PBEsol, quasi-harmonic to first order, at constant pressure, with the electrons' part, if any run on TlAl2AsO6 (P312) finished: isobaric heat capacity Cp at room temperature (PBEsol) = 179 J/(mol K)
PET-OMAD-S (machine-learned potential) run on BaSr3O4 (No. 221) finished: average linear CTE at room temperature = 15.41 ×10⁻⁶ K⁻¹, mode-averaged Grüneisen parameter at room temperature = 1.849, heat capacity at constant pressure (300 K) = 188.24 J/(mol K), 298.15 K entropy = 252.72 J/(mol K)
PET-OMAD-S (machine-learned potential) run on half-Heusler HfPdSn (F-43m) finished: min. optical phonon freq. at Γ (imag. as negative) = 149.3 1/cm, average linear CTE at room temperature = 7.769 ×10⁻⁶ K⁻¹, mode-averaged Grüneisen parameter at room temperature = 1.579, heat capacity at constant pressure (300 K) = 72.75 J/(mol K), 298.15 K entropy = 112.86 J/(mol K)
PBEsol, harmonic run on Ca2IrH6 (No. 225), element: H finished: upper bound over lower bound of the lowest phononic bandgap from DFT-PBEsol (taken as 1 without a gap) = 1.19, E_ZPE from PBEsol phonons = 140.2 meV/atom, phonon entropy at 298 K calculated with the PBEsol functional = 121.5 J/(mol K), normalized first moment of the H partial phonon DOS (PBEsol) = 1053 1/cm, hydrogen mean force constant ⟨F⟩ calculated with PBEsol = 76 N/m, PBEsol rms displacement of H along one axis at 0 K = 0.1379 Å
DFT-PBEsol run on Ga3AlSb4 (No. 160) finished: min. optical phonon freq. at Γ (imag. as negative) = 38.16 1/cm, average linear CTE at room temperature = 6.077 ×10⁻⁶ K⁻¹, linear thermal expansion coefficient perpendicular to the c axis at room temperature = 5.952 ×10⁻⁶ K⁻¹, CTE ∥ c at room temperature = 6.329 ×10⁻⁶ K⁻¹, mode-averaged Grüneisen parameter at room temperature = 0.703, heat capacity at constant pressure (300 K) = 189.04 J/(mol K)
PET-MAD, anharmonic (SCPH), at 300 K (on a structure that the potential relaxed and DFT didn't) run on HgCd3P2I2 (No. 4), temperature: 300 finished: volume at room temperature from SCPH with a machine-learned potential = 33.49 A^3/atom, vibrational entropy at room temperature from SCPH with a machine-learning potential = 368.8 J/(mol K)
PBEsol, harmonic run on Tb3Fe2N5 (Immm) finished: upper bound over lower bound of the lowest phononic bandgap from DFT-PBEsol (taken as 1 without a gap) = 1, E_ZPE from PBEsol phonons = 62.4 meV/atom, phonon entropy at 298 K calculated with the PBEsol functional = 211 J/(mol K)
r²SCAN, harmonic, at constant volume run on CaHg2 (No. 139) finished: molar heat capacity at constant volume at 298 K (harmonic, r²SCAN) = 73.5 J/(mol K)